compound  space group  system  method  result
chernovite (yttrium arsenate)  -  temperature: 300  DFT-r2SCAN  largest principal value of the r2SCAN BTE lattice thermal conductivity tensor at 300 K 18.02 W/(m K); isotropic average of the lattice thermal conductivity tensor at 300 K without isotopic disorder (phonon Boltzmann equation, r2SCAN meta-GGA) 13.45 W/(m K); four-phonon scattering fraction for heat-carrying modes at 300 K from the Boltzmann transport equation with r2SCAN 5.4 %; phonon MFP at 50% of cumulative κ_L at 300 K from the Boltzmann transport equation with r2SCAN 36.5 nm; lattice thermal conductivity κ_a at 300 K from r2SCAN BTE calculations 11.14 W/(m K); lattice thermal conductivity along the b axis at 300 K (BTE, r2SCAN) 11.14 W/(m K)
AsIn₃Se₆  P1̄, #2  -  r2SCAN+rVV10  largest principal value of the r2SCAN BTE lattice thermal conductivity tensor at 300 K 1.34 W/(m K)
Ag₂SiTe₄Zn  I4̄, #82  temperature: 300  r2SCAN+rVV10  largest principal value of the r2SCAN BTE lattice thermal conductivity tensor at 300 K 1.15 W/(m K); isotropic average of the lattice thermal conductivity tensor at 300 K without isotopic disorder (phonon Boltzmann equation, r2SCAN meta-GGA) 1.12 W/(m K); four-phonon scattering fraction for heat-carrying modes at 300 K from the Boltzmann transport equation with r2SCAN 24.4 %; phonon MFP at 50% of cumulative κ_L at 300 K from the Boltzmann transport equation with r2SCAN 41.9 nm; lattice thermal conductivity κ_a at 300 K from r2SCAN BTE calculations 1.15 W/(m K); lattice thermal conductivity along the b axis at 300 K (BTE, r2SCAN) 1.15 W/(m K)
chalcopyrite BeP₂Sn  -  -  DFT-r2SCAN  largest principal value of the r2SCAN BTE lattice thermal conductivity tensor at 300 K 36.96 W/(m K); κ_L(isotopically pure)/κ_L(natural) − 1 (r2SCAN, 300 K) 18.37 %
cubic perovskite strontium metasilicate  -  -  DFT-r2SCAN  largest principal value of the r2SCAN BTE lattice thermal conductivity tensor at 300 K 17.06 W/(m K)
Y2O2Te  P-3m1  temperature: 300  DFT-r2SCAN  largest principal value of the r2SCAN BTE lattice thermal conductivity tensor at 300 K 10.89 W/(m K); isotropic average of the lattice thermal conductivity tensor at 300 K without isotopic disorder (phonon Boltzmann equation, r2SCAN meta-GGA) 10.85 W/(m K); four-phonon scattering fraction for heat-carrying modes at 300 K from the Boltzmann transport equation with r2SCAN 5.0 %; phonon MFP at 50% of cumulative κ_L at 300 K from the Boltzmann transport equation with r2SCAN 35.3 nm; lattice thermal conductivity κ_a at 300 K from r2SCAN BTE calculations 10.89 W/(m K); lattice thermal conductivity along the b axis at 300 K (BTE, r2SCAN) 10.89 W/(m K)
ZnSb2O6  P42/mnm  -  DFT-r2SCAN  largest principal value of the r2SCAN BTE lattice thermal conductivity tensor at 300 K 19.93 W/(m K)
HfSe2  P-3m1  temperature: 300  r2SCAN+rVV10  largest principal value of the r2SCAN BTE lattice thermal conductivity tensor at 300 K 11.41 W/(m K); isotropic average of the lattice thermal conductivity tensor at 300 K without isotopic disorder (phonon Boltzmann equation, r2SCAN meta-GGA) 8.43 W/(m K); four-phonon scattering fraction for heat-carrying modes at 300 K from the Boltzmann transport equation with r2SCAN 6.1 %; phonon MFP at 50% of cumulative κ_L at 300 K from the Boltzmann transport equation with r2SCAN 69.2 nm; lattice thermal conductivity κ_a at 300 K from r2SCAN BTE calculations 11.41 W/(m K); lattice thermal conductivity along the b axis at 300 K (BTE, r2SCAN) 11.41 W/(m K)
aluminum monotelluride  P6₃/mmc, #194  -  r2SCAN+rVV10  largest principal value of the r2SCAN BTE lattice thermal conductivity tensor at 300 K 24.10 W/(m K)
AlBe₂CuTe₄  I4̄2m, #121  temperature: 300  r2SCAN+rVV10  largest principal value of the r2SCAN BTE lattice thermal conductivity tensor at 300 K 19.37 W/(m K); isotropic average of the lattice thermal conductivity tensor at 300 K without isotopic disorder (phonon Boltzmann equation, r2SCAN meta-GGA) 20.10 W/(m K); four-phonon scattering fraction for heat-carrying modes at 300 K from the Boltzmann transport equation with r2SCAN 11.0 %; phonon MFP at 50% of cumulative κ_L at 300 K from the Boltzmann transport equation with r2SCAN 174.1 nm; lattice thermal conductivity κ_a at 300 K from r2SCAN BTE calculations 19.37 W/(m K); lattice thermal conductivity along the b axis at 300 K (BTE, r2SCAN) 19.37 W/(m K)
ordered Rb₀.₅Na₀.₅AlC₂N₄  P2₁2₁2, #18  -  DFT-r2SCAN  largest principal value of the r2SCAN BTE lattice thermal conductivity tensor at 300 K 2.31 W/(m K)
zinc oxide  -  -  DFT-r2SCAN  largest principal value of the r2SCAN BTE lattice thermal conductivity tensor at 300 K 52.90 W/(m K)